MgIn2S4 [Fd-3m] was studied in a model fitted to full electron-phonon transport (PBEsol, on bands fitted to HSE06's, with spin-orbit coupling), where its maximum p-type power factor (direction-averaged, from a model fitted to full matrix elements) equals 11 μW/(cm K²).